First-principles data

Compound & Symmetry & Theory & Remark & Energy released on H2 uptake [eV per molecule] \\
\hline
Nb5Ge3 & I4/mcm & r²SCAN & the crystal is unstable & 1.07 \\